Compound, Space group, Method, Result
LaCuTeS, P2₁/c, r2SCAN, 1D u_rms(La) at 298 K 0.090 angstrom; 1D u_rms(Cu) at 298 K 0.118 angstrom; 1D u_rms(Te) at 298 K 0.092 angstrom; 1D u_rms(S) at 298 K 0.090 angstrom
Sm₃WO₆(BO₃), P6₃, r2SCAN, 1D u_rms(Sm) at 298 K 0.067 angstrom; 1D u_rms(W) at 298 K 0.058 angstrom; 1D u_rms(B) at 298 K 0.072 angstrom; 1D u_rms(O) at 298 K 0.085 angstrom
24R-silicon carbide, -, r2SCAN, 1D u_rms(Si) at 298 K 0.049 angstrom; 1D u_rms(C) at 298 K 0.054 angstrom
ullmannite-type PdSbS, P213, r2SCAN, 1D u_rms(Pd) at 298 K 0.084 angstrom; 1D u_rms(Sb) at 298 K 0.084 angstrom; 1D u_rms(S) at 298 K 0.091 angstrom
titanium dioxide(B), C2/m, r2SCAN, 1D u_rms(Ti) at 298 K 0.063 angstrom; 1D u_rms(O) at 298 K 0.082 angstrom
ordered In₀.₇₅Al₀.₂₅P, P4̄3m, r2SCAN, 1D u_rms(In) at 298 K 0.096 angstrom; 1D u_rms(Al) at 298 K 0.091 angstrom; 1D u_rms(P) at 298 K 0.089 angstrom
rock-salt calcium selenide, Fm3̄m, r2SCAN+rVV10, 1D u_rms(Ca) at 298 K 0.095 angstrom; 1D u_rms(Se) at 298 K 0.089 angstrom
Sr₂BN₂Cl, Pnma, r2SCAN, 1D u_rms(Sr) at 298 K 0.104 angstrom; 1D u_rms(B) at 298 K 0.099 angstrom; 1D u_rms(N) at 298 K 0.112 angstrom; 1D u_rms(Cl) at 298 K 0.119 angstrom
Sb₄Te₃, R3̄m, r2SCAN+rVV10, 1D u_rms(Sb) at 298 K 0.127 angstrom; 1D u_rms(Te) at 298 K 0.114 angstrom
ordered Sr₀.₅Ca₀.₅F₂, R3̄m, r2SCAN, 1D u_rms(Sr) at 298 K 0.080 angstrom; 1D u_rms(Ca) at 298 K 0.086 angstrom; 1D u_rms(F) at 298 K 0.100 angstrom
potassium tetrafluoropalladate(II), C2/m, r2SCAN, 1D u_rms(K) at 298 K 0.137 angstrom; 1D u_rms(Pd) at 298 K 0.114 angstrom; 1D u_rms(F) at 298 K 0.144 angstrom
La₂InGaO₆, P2₁/c, r2SCAN, 1D u_rms(La) at 298 K 0.073 angstrom; 1D u_rms(In) at 298 K 0.062 angstrom; 1D u_rms(Ga) at 298 K 0.063 angstrom; 1D u_rms(O) at 298 K 0.085 angstrom
Zr₃Ni₄Bi₂Sb₂, I4̄2m, r2SCAN, 1D u_rms(Zr) at 298 K 0.066 angstrom; 1D u_rms(Ni) at 298 K 0.073 angstrom; 1D u_rms(Bi) at 298 K 0.075 angstrom; 1D u_rms(Sb) at 298 K 0.069 angstrom
Mg₆CrS₈, Fm3̄m, r2SCAN, 1D u_rms(Mg) at 298 K 0.103 angstrom; 1D u_rms(Cr) at 298 K 0.141 angstrom; 1D u_rms(S) at 298 K 0.091 angstrom
SrZnOSe, P6₃mc, r2SCAN, 1D u_rms(Sr) at 298 K 0.099 angstrom; 1D u_rms(Zn) at 298 K 0.106 angstrom; 1D u_rms(O) at 298 K 0.099 angstrom; 1D u_rms(Se) at 298 K 0.094 angstrom
ThPo₂Br₂, C2/m, r2SCAN+rVV10, 1D u_rms(Th) at 298 K 0.123 angstrom; 1D u_rms(Po) at 298 K 0.136 angstrom; 1D u_rms(Br) at 298 K 0.151 angstrom